Simulation summary

LaScSi (I4/mmm) / DFT-r2SCAN / Sc–Si nearest-neighbor distance 2.90 angstrom / La–Si nearest-neighbor distance 3.23 angstrom
hexagonal RbGdSe₂ (P6₃/mmc) / r2SCAN+rVV10 / Gd–Se nearest-neighbor distance 2.91 angstrom / Rb–Se nearest-neighbor distance 3.41 angstrom
Sr4Cu3In (Pmm2) / DFT-r2SCAN / smallest copper–copper separation d_min 2.52 angstrom / Cu–In nearest-neighbor distance 2.68 angstrom / Sr–Cu nearest-neighbor distance 3.12 angstrom / Sr–In nearest-neighbor distance 3.38 angstrom
orthorhombic YMg₁₄Fe (Amm2) / DFT-r2SCAN / Mg–Fe nearest-neighbor distance 2.96 angstrom / smallest magnesium–magnesium separation d_min 2.99 angstrom / Y–Fe nearest-neighbor distance 3.13 angstrom
tetragonal V₄CrIr₅ (P4/mmm) / DFT-r2SCAN / V–Ir nearest-neighbor distance 2.63 angstrom / Cr–Ir nearest-neighbor distance 2.69 angstrom
monoclinic BaSr(CN₂)I₂ (Cm) / r2SCAN+rVV10 / C–N nearest-neighbor distance 1.23 angstrom / Sr–N nearest-neighbor distance 2.67 angstrom / Ba–N nearest-neighbor distance 2.77 angstrom / Sr–I nearest-neighbor distance 3.33 angstrom / Ba–I nearest-neighbor distance 3.39 angstrom
cubic Gd₃Sb₅O₁₂ (I4̄3m) / DFT-r2SCAN / Sb–O nearest-neighbor distance 1.96 angstrom / Gd–O nearest-neighbor distance 2.28 angstrom
monoclinic Nb₂NiGe₂ (C2/m) / DFT-r2SCAN / Ni–Ge nearest-neighbor distance 2.27 angstrom / Nb–Ge nearest-neighbor distance 2.65 angstrom
orthorhombic Ni₈Al₂P (Immm) / DFT-r2SCAN / Ni–P nearest-neighbor distance 2.12 angstrom / Ni–Al nearest-neighbor distance 2.42 angstrom / smallest nickel–nickel separation d_min 2.45 angstrom
monoclinic BaPaBeAs₃ (P2₁/m) / r2SCAN+rVV10 / Be–As nearest-neighbor distance 2.29 angstrom / Pa–As nearest-neighbor distance 2.79 angstrom / Ba–As nearest-neighbor distance 3.31 angstrom
triclinic CaV₂(P₂O₇)₂ (P1̄) / r2SCAN+U / P–O nearest-neighbor distance 1.49 angstrom / V–O nearest-neighbor distance 1.94 angstrom / Ca–O nearest-neighbor distance 2.39 angstrom
hexagonal TmCuIn (P6̄2m) / DFT-r2SCAN / Cu–In nearest-neighbor distance 2.70 angstrom / Tm–Cu nearest-neighbor distance 2.94 angstrom
orthorhombic Ag₈TiS₆ (Pna2₁) / DFT-r2SCAN / Ti–S nearest-neighbor distance 2.27 angstrom / Ag–S nearest-neighbor distance 2.46 angstrom
orthorhombic Ra₄Mo₃O₁₀ (Immm) / r2SCAN+U / Mo–O nearest-neighbor distance 1.95 angstrom / Ra–O nearest-neighbor distance 2.85 angstrom
Mg3InGa7 (Cmcm) / DFT-r2SCAN / smallest gallium–gallium separation d_min 2.51 angstrom / In–Ga nearest-neighbor distance 2.76 angstrom / Mg–In nearest-neighbor distance 2.84 angstrom / Mg–Ga nearest-neighbor distance 2.91 angstrom
Ti3V4Mo2 (C2/m) / DFT-r2SCAN / V–Mo nearest-neighbor distance 2.57 angstrom / Ti–Mo nearest-neighbor distance 2.68 angstrom